Calculations on monoclinic In4BAs3Sb2 (space group #8) with PET-OMat-S (machine-learned potential) yield a volume of the unit cell of 564.9 Å³ and a number of atoms in the cell of 20. Calculations on hexagonal Cu2Y (space group #191) with r²SCAN yield a volume of the unit cell (3 atoms) of 54.57 Å³.